| Compound | Space group | Functional | Remark | Result |
|---|---|---|---|---|
| MgZn5O6 | C222, orthorhombic | r2SCAN | - | a 4.553 Å; b 13.66 Å; c-axis lattice parameter 4.553 Å; D_calc 5.246 g/cc; average distance from each atom to its closest neighbor 1.968 Å |
| Nb6Mo2Ga | P-3m1, trigonal | r2SCAN | - | Ga NQCC (absolute value) 6.22 MHz; max. NQR freq. (Ga) 3.11 MHz |
| FePS | P2_1/c, monoclinic | r2SCAN + SOC | The undoped crystal's own electrons and holes change the coefficient by 10 μV/K or more up to 10¹⁹ per cm³ at 600 K and up to 10²⁰ at 900 K, and the second set's often at heavier doping and lower temperature too. Those values, of which some even have their sign reversed, hang on the gap, and on giving electrons and holes the same relaxation time. r2SCAN usually makes a gap too narrow | intrinsic σ/τ at 600 K 0.019 ×10¹⁸ per Ω m s; intrinsic σ/τ at 900 K 0.27 ×10¹⁸ per Ω m s |
| Ca2Mg3Zn4 | Cmce | r2SCAN | - | number of electrons in occupied 3d states per Zn atom 10; mean energy of the filled zinc 3d states measured from the Fermi level -7.41 eV |
| CrAu2 | P63/mmc | r2SCAN | not the ground state | atomic volume 17.3 Å³ per atom |
| Ba3P2S8 | P-3m1, trigonal | r2SCAN+rVV10 | - | C11 66.8 GPa; C12 29.8 GPa; C13 15.9 GPa; C33 104 GPa; C44 19.0 GPa; C14 0.4 GPa |
| CuAsF6 | Fm-3m, cubic | r2SCAN | - | K/μ 3.96; longitudinal sound velocity 4.63 km/s; transverse sound velocity 2.01 km/s; Debye sound velocity v_D 2.27 km/s; Debye temperature 276 K; theoretical minimum κ_L 0.80 W m⁻¹ K⁻¹ |
| WNi2Ir2 | C2/m, monoclinic | r2SCAN | - | unscreened plasma frequency 4.39 eV; root mean square (RMS) electron velocity on the Fermi surface 2.97 ×10⁵ m/s; λ × ρ_0 8.83 ×10⁻¹⁶ Ω m²; lowest plasma frequency ω_p 3.96 eV; plasma frequency along the direction where it is highest 4.88 eV; electrical resistivity times electron mean free path (ρ·λ) for transport along the best axis 7.75 ×10⁻¹⁶ Ω m² |